{"compound": "cubic MnIrZnGa", "space_group": "F4̄3m, #216", "method": "r2SCAN", "manganese site moment [Bohr magnetons]": 3.76, "iridium site moment [Bohr magnetons]": 0.11, "zinc site moment [Bohr magnetons]": -0.04, "gallium site moment [Bohr magnetons]": -0.06}
{"compound": "rhombohedral Li₂GdIO₆", "space_group": "R3̄, #148", "method": "r2SCAN", "gadolinium site moment [Bohr magnetons]": 6.86}
{"compound": "orthorhombic Fe₂Co₅Ge", "space_group": "Pbam, #55", "method": "r2SCAN", "iron site moment [Bohr magnetons]": 3.01, "germanium site moment [Bohr magnetons]": -0.04}
{"compound": "CeCr4Se8", "space_group": "R-3m", "method": "r2SCAN", "cerium site moment [Bohr magnetons]": 0.63}